First-principles data

Formula & Functional & Remark & Result \\
\hline
AuZr on ZrO$_{2}$ & r²SCAN with HSE06 band edges & a learned potential made the glass; doubtful & hole injection barrier 4.19 eV \\
BiLa on Al$_{2}$O$_{3}$ & r²SCAN with HSE06 band edges & a learned potential made the glass; doubtful & hole injection barrier 5.00 eV \\
film of Si$_{0.7}$Al$_{0.3}$O$_{1.59}$N$_{0.18}$ on 4H-SiC & r²SCAN with hybrid band edges & a learned potential made the glass & hole barrier height 2.444 eV \\
crystalline PtTa on Al$_{2}$O$_{3}$, with 4.5 interfacial O atoms per nm² & r²SCAN with HSE06 band edges & a learned potential made the glass; doubtful & hole injection barrier 3.836 eV \\
crystalline Ti$_{3}$WN$_{4}$ on HfO$_{2}$, with 7 interfacial O atoms per nm² & r²SCAN with HSE06 band edges & a learned potential made the glass; doubtful & hole injection barrier 2.436 eV \\
monolayer BiOBr on W(110) & r²SCAN+rVV10 with HSE06 band edges & this method failed a lab check: a barrier's change between two contacts, against spectra & hole injection barrier 3.66 eV \\
hexagonal V$_{2}$AlC(0001) deposited on rhombohedral BiAlO$_{3}$(11-20) & r²SCAN+rVV10 with HSE06 band edges & this method failed a lab check: a barrier's change between two metals on one substrate & hole injection barrier 2.69 eV \\
amorphous La0.8Mg0.2O1.4 on 4H-SiC & r²SCAN with hybrid band edges & a learned potential made the glass & hole barrier height 2.025 eV \\
amorphous Hf0.8Al0.2O1.38N0.35 on 4H-SiC & r²SCAN with hybrid band edges & a learned potential made the glass & hole barrier height 1.08 eV \\
crystalline NbZrC2 on amorphous HfO2 with 2 O/nm² between them & r²SCAN with HSE06 band edges & a learned potential made the glass; doubtful & hole injection barrier 2.693 eV \\
largely disordered Hf$_{3}$Pd on Al$_{2}$O$_{3}$, with 7 interfacial O atoms per nm² & r²SCAN with HSE06 band edges & a learned potential made the glass; doubtful & hole injection barrier 5.075 eV \\
amorphous In0.5Ta0.5O1.71N0.19 on 4H-SiC & r²SCAN with hybrid band edges & a learned potential made the glass & hole barrier height 1.704 eV \\